First-principles data

- Ta2N (space group P-31m): DFT (r2SCAN) calculated density 15.67 g/cc, cohesion energy 7.94 eV per atom, DOS at E$_F$ 0.293 per eV per atom [measured: Ta2N (P63/mmc): cohesive energy 7.98 eV per atom (atomization enthalpy at 298 K, thermochemical cycle); Ta2N (hexagonal): density 15.8 g/cm³]
- Y2NiGaGe5 (space group Amm2): DFT (r2SCAN) absorption cross section per unit volume of a small sphere in water from 400 to 700 nm 15 μm²/μm³, absorption cross section per unit volume of a small sphere in water from 700 to 1350 nm 4.9 μm²/μm³
- KPuF6 (space group P-31c): DFT (r2SCAN) Pu spin moment magnitude (with SOC) 2.49 Bohr magnetons, total m$_s$ (with SOC) 2.84 μB per formula unit
- Al$_2$V$_3$C$_2$N$_3$ (space group R3m, #160), -1% biaxial strain in the (10-10) plane: MACE-MPA-0 (machine-learned potential) atomic volume 9 A^3/atom
- Ca2Mg3Ir (space group P63/mmc): DFT (r2SCAN) color coordinate L* 82, colour parameter a* -1, colour coordinate b* -2, chroma in the CIE L*a*b* colour space 2
- TaBiCa$_2$O$_6$ (space group P2$_1$/m, #11): DFT (r2SCAN) E$_f$ -2.7 eV per atom
- NpHfN2Te (space group P21/m): DFT (r2SCAN) nitrogen 2p occupation number per atom 3.9, nitrogen 2p band centre (filled states only, valence band top at zero) -3.63 eV, tellurium 5s occupation number per atom 1.7, tellurium 5s band centre (filled states only, valence band top at zero) -10.94 eV, tellurium 5p occupation number per atom 4.5, tellurium 5p band centre (filled states only, valence band top at zero) -2.45 eV
- Fe$_2$RuSr$_3$O$_9$ (space group P$\bar{3}$m1, #164): SCAN+rVV10 DOS near E$_F$ (about ±0.4 eV) 0.188 states/eV per atom, spin polarisation in the vicinity of the Fermi level -7.89 %, largest local magnetic moment (spin contribution) 3.450 Bohr magnetons
- Sr$_8$N$_4$O(001) (space group F$\bar{4}$3m, #216), 5.4 Å film: vdW-DF-cx work function φ 0.8 eV
- SrSc$_2$Se$_4$O$_{12}$ (space group P$\bar{1}$, #2), Sm$_\text{Sr}$: hybrid DFT (HSE06) (remark: 4f levels left out) (+1/-1) level relative to the valence band maximum 3.39 eV, (+1/-1) level's depth below the conduction band minimum 2.24 eV, (-1/-3) level relative to the valence band maximum 4.03 eV, (-1/-3) level's depth below the conduction band minimum 1.59 eV
- C$_{15}$H$_{15}$BrN$_4$ (space group P2$_1$/m, #11): hybrid DFT (HSE06) calculated bandgap 3.8 eV
- beta-Si3N4 (space group P63/m), C on Si's site next to Mg on Si's site: hybrid DFT (HSE06) (remark: the host may rearrange around C_Si–Mg_Si(+1)) net magnetic moment of the defect with charge +1 1 Bohr magnetons